First-principles data

DFT (r2SCAN) gives Cu₇Zn₉ [Pm3̄m] a total magnetic moment per formula unit of 0.00 μB. DFT (r2SCAN) predicts that half-Heusler TiPtSn [F-43m] has a magnetic moment per formula unit of 0.00 μB. DFT (r2SCAN) gives Nb₆Cu₇ [R3̄m] a magnetic moment of 2.21 μB per formula unit. DFT (r2SCAN) predicts that Ba5Ga5Bi [P-6m2] has a net magnetic moment of 0.00 μB/formula unit. DFT (LDA) predicts that Cu2GeTe3 [Imm2] has a net moment of 0.00 μB/formula unit. r2SCAN+rVV10 gives IrCo₂Ni [P6̄m2] (remark: another spin order may be lower) a magnetic moment of 5.25 μB/formula unit. r2SCAN+D4 predicts that α-TiNBr [Pmmn] has a total spin moment of 0.00 μB/formula unit. r2SCAN+rVV10 predicts that Ca₅B₃N₆ [Im3̄m] has a total magnetic moment of 0.00 μB per formula unit. DFT (PBE) predicts that PrFeSi [P4/nmm] (remark: 4f moments left out) has a total magnetic moment of 0.00 μB per formula unit. DFT (r2SCAN) gives Rb₂AuSn [I4̄2m] a magnetic moment of 0.00 μB per formula unit. DFT (r2SCAN) predicts that Sn(SeO3)2 [P-3] has a total magnetic moment of 0.00 μB per formula unit. DFT (r2SCAN) predicts that Zr₄NiP [P4/nbm] has a net moment per formula unit of 0.00 μB.